Within r2SCAN, Zr₅Al (Cmmm) is found to have a width of the hyperbolic frequency range of 0.00 eV and a mean imaginary part of the interband dielectric function from 800 to 2500 nm of 53.

Ca2Ni7AlP3 (I-4m2) was studied in r2SCAN, where its width of the hyperbolic frequency range equals 0.20 eV and its mean imaginary part of the interband dielectric function from 800 to 2500 nm equals 33.